CoScTe (space group F-43m) | r2SCAN+rVV10 | atomic volume: 18.0 Å3/atom
D022 VAl3 (space group I4/mmm), aluminum-site germanium (site 2 of 2), on 1 of 27 sublattice sites | DFT (PBE) | lattice parameter along the a axis: 3.775 Å | lattice constant c: 8.303 Å | mean distance between the dopant and its 12 nearest neighbours: 2.769 Å | volume change per atom: -0.087 %
YBiOS2 (space group P4/nmm) | HSE06 hybrid DFT | computed Eg (direct): 1.10 eV
KCa2YO4 (space group Cmmm) | HSE06 hybrid DFT | computed Eg (direct): 5.31 eV
Tc5ZnGa3Si6 (space group P1) | r2SCAN meta-GGA | atomic volume: 13.3 Å3/atom
α-Ga2O3 | DFT (PBE) | heat of formation: -1.79 eV atom⁻¹; vs experiment: Ga2O3 (β, monoclinic, C2/m): formation enthalpy = -1089.1 kJ/mol
Li2Mn3O2F4 (space group C2) | r2SCAN+U | heat of formation: -2.60 eV atom⁻¹
Cs2Hf3F14 (space group I213) | a learned potential, on a structure that the potential relaxed and DFT didn't | volume of the MLFF-optimized structure without DFT optimization: 15.73 Å3/atom | MLIP formation energy (MLIP-relaxed structure, no DFT relaxation): -3.797 eV atom⁻¹ | MLP-predicted formation energy with respect to competing phases for a structure relaxed by the MLP only, without DFT: 104 meV atom⁻¹
CsAsH2 (space group Amm2) | GLLB-SC | computed difference between the direct and fundamental band gaps (GLLB-SC): 0.25 eV
V11Ga5 (space group I422) | DFT (PBE) | magnetization M: 0.00 μB per atom
Fe(OH)3 (space group R3c) | r2SCAN+U | maximum local magnetic moment: 4.01 μ_B | net magnetization: 0.00 T | lowest energy among non-FM spin configurations, referenced to FM: -164.7 meV per magnetic atom
2H-SnS2 (space group P-3m1), sheet, 3 layers | PET-MAD-S 1.6+D3(BJ) (machine-learned potential) | cleaving energy: 0.31 J m⁻²